DFT results

crystal & space group & theory & result \\
\hline
LiGaAsCl & I2$_1$2$_1$2$_1$, orthorhombic & DFT (PBE) & unit cell volume 377.6 Å³; number of atoms in the cell 16 \\
Li$_3$SbSe$_4$ & I$\bar{4}$2m, tetragonal & r2SCAN meta-GGA & unit cell volume 405.3 Å³; number of atoms in the cell 16; volume per atom 25.33 Å³ \\
Ca2SiTe4 & I-42m & GAM & unit cell volume 624.2 Å³; number of atoms in the cell 14; volume per atom 44.59 Å³ \\
Cs$_2$CuInCl$_6$ & I4/mmm, tetragonal & r²SCAN+rVV10 & unit cell volume 1050 Å³; number of atoms in the cell 40 \\
CdI2-type NiTe$_2$ & - & vdW-DF2 & unit cell volume (3 atoms) 82.81 Å³ \\
Lu$_5$In$_3$ & P6$_3$/mcm, hexagonal & PET-OMat (a learned potential that was trained on PBE), at its own relaxed structure and not DFT's & unit cell volume 435.0 Å³; number of formula units Z 2 \\
PbGeTe4 & I422 & OFR2 & unit cell volume 360.1 Å³; number of atoms in the cell 12 \\
SrBiSbO$_6$ & P312, trigonal & HSE06 hybrid DFT & unit cell volume (Z = 1) 137.0 Å³; volume per atom 15.22 Å³ \\
SrMg$_2$Ge$_2$ & I4/mmm, tetragonal & r2SCAN meta-GGA & unit cell volume 232.9 Å³; number of atoms in the cell 10 \\
SrCa$_4$Au$_2$ & P2$_1$/m, monoclinic & MACE-MPA-0 (machine-learned potential) & unit cell volume 460.7 Å³; number of formula units Z 2; volume per atom 32.91 Å³ \\
Hf$_2$SnO$_6$ & P$\bar{3}$1m, trigonal & SevenNet-l3i5 (machine-learned potential) & unit cell volume 111.6 Å³; number of atoms in the cell 9 \\
ScIn$_2$Te$_2$S$_2$ & Cm, monoclinic & DFT (PBEsol) & unit cell volume 363.2 Å³; number of formula units Z 2; volume per atom 25.94 Å³ \\
AlBAs$_2$ & P3m1, trigonal & PET-OMAD-S (machine-learned potential) & unit cell volume 72.38 Å³; number of atoms in the cell 4; volume per atom 18.10 Å³ \\
Nb2As3 & C2/m & SevenNet-l3i5 (machine-learned potential) & unit cell volume (20 atoms) 384.4 Å³ \\
CaAuZn$_2$Sn & I4mm, tetragonal & SevenNet-l3i5 (machine-learned potential) & unit cell volume (10 atoms) 220.6 Å³ \\
Ca$_4$N$_2$ClI & R$\bar{3}$m, rhombohedral & BLYP & unit cell volume (hexagonal axes) 529.5 Å³; number of formula units Z 3 \\
BaRu$_4$Sn$_6$ & I$\bar{4}$2m, tetragonal & r2SCAN meta-GGA & unit cell volume (22 atoms) 483.6 Å³ \\
normal spinel Mg$_2$SnO$_4$ & - & DFT (PBE) & unit cell volume 666.7 Å³; number of formula units Z 8 \\
Rb$_4$Ag$_{33}$Cl$_2$ & P$\bar{3}$, trigonal & r²SCAN+rVV10 & unit cell volume (Z = 1) 883.0 Å³ \\
Fe$_3$GaC & R$\bar{3}$m, rhombohedral & r2SCAN meta-GGA & unit cell volume (hexagonal axes) 169.2 Å³; number of atoms in the cell 15 \\
GeTeSe & Cc, monoclinic & r²SCAN+rVV10 & unit cell volume (12 atoms) 368.2 Å³; volume per atom 30.68 Å³ \\
InGaN$_2$ & P4/mmm, tetragonal & PET-MAD-S 1.6 (machine-learned potential) & unit cell volume (4 atoms) 44.36 Å³ \\
Rb3Cu2MgCl9 & P-3m1 & r2SCAN meta-GGA & unit cell volume 356.2 Å³; number of atoms in the cell 15 \\
monoclinic AlGaO3 & C2/m & DFT (PBE) & unit cell volume 208.6 Å³; number of atoms in the cell 20; volume per atom 10.43 Å³ \\
BaPd & Cmcm, orthorhombic & r2SCAN meta-GGA & unit cell volume (8 atoms) 245.1 Å³ \\
TaW & Pm$\bar{3}$m, cubic & DFT (PBEsol) & unit cell volume (Z = 1) 33.06 Å³ \\
Fe$_2$CoNi & Cmcm, orthorhombic & PET-OMat-S (machine-learned potential) & unit cell volume (16 atoms) 183.0 Å³ \\
wurtzite BeS & - & DFT (PBEsol) & unit cell volume (4 atoms) 56.79 Å³ \\
Mg3Cd3La8Ge2 & I4/mmm & PET-OMAD-S (machine-learned potential) & unit cell volume 899.9 Å³; number of formula units Z 2 \\
ScGaInAlO$_6$ & Cm, monoclinic & MACE-MPA-0 (machine-learned potential) & unit cell volume 243.7 Å³; number of formula units Z 2 \\
D03 Mn$_3$Ge & - & DFT-LDA & unit cell volume (16 atoms) 175.9 Å³ \\
MgCuP & Pnma & r2SCAN meta-GGA & unit cell volume (Z = 4) 176.0 Å³ \\